Compound; Symmetry; Method; Result
InAl4BAs6; P3m1; r2SCAN; "conventional cell volume 267.8 Å³; number of atoms in the cell 12"
hexagonal ordered Ge0.5Sn0.5O2; P63mc, No. 186; SevenNet-0+D3(BJ) (machine-learned potential); "conventional cell volume (12 atoms) 300.3 Å³; volume per atom 25.03 Å³"
MgZnGeO4; Imma; r2SCAN; conventional cell volume (28 atoms) 284.8 Å³
tetragonal LaAuBi2; P4/nmm, No. 129; r2SCAN+rVV10; "conventional cell volume 221.0 Å³; number of formula units Z 2"
wurtzite SnC; P63mc, No. 186; SCAN; conventional cell volume (Z = 2) 64.58 Å³
BaAgZnAs2; I-4m2; MS-B86bl; "conventional cell volume 232.1 Å³; number of formula units Z 2"
orthorhombic Sr2LaNbN4; Pmn21, No. 31; r2SCAN; conventional cell volume (16 atoms) 311.7 Å³
tetragonal Hf2Ge2PS; P4/nmm, No. 129; r2SCAN; "conventional cell volume 208.8 Å³; number of atoms in the cell 12"